Calculated properties

Task: estimate the r²SCAN result for Nb3Mo3AgAl [Pmm2, #25].
Answer: atomic volume 16.5 Å^3/atom